Sc5Ni4Pt (P4/mmm, No. 123) / r²SCAN / σ_abs/V for a small spherical nanoparticle in water at λ = 400–700 nm: 23 μm²/μm³ / σ_abs/V for a small spherical nanoparticle in water at λ = 700–1350 nm: 8.2 μm²/μm³
Ba2PI (R-3m), (11-20) surface, 11.7 Å film / HSE12+SOC / theoretical electronic band gap: 1.9 eV
CsCoZrF7 (Cmcm) / PBE+U / mean atomic volume: 16 Å3/atom
magnesium thioaluminate (R-3m, No. 166), vacant Al site, in the growth that favours it most / r2SCAN+rVV10 with HSE06 band edges (remark: further charges may be stable) / midgap formation energy: 1.46 eV
Ac3O4Br (Cmcm, No. 63) / HSE / theoretical minimum direct energy gap: 4.27 eV / theoretical SOC-corrected band gap: 4.14 eV / theoretical lowest direct bandgap including spin-orbit interaction: 4.14 eV
LaRhO3 (Pnma), La vacancy, in the growth that favours it most / r2SCAN with HSE06 band edges / midgap formation energy: 2.26 eV
C10H9ClN2O (P-1, No. 2) / r2SCAN+rVV10 / ΔEf: -0.1 eV per atom
monoclinic zirconium oxide, Ca at the Zr position adjacent to Nb at the Zr position / HSE (remark: the host may rearrange around Ca_Zr–Nb_Zr(+1); the host may rearrange around Ca_Zr(0)) / binding energy (> 0 is attractive) for Ca_Zr^× + Nb_Zr^• ⇌ (Ca_Zr–Nb_Zr)^•: 0.20 eV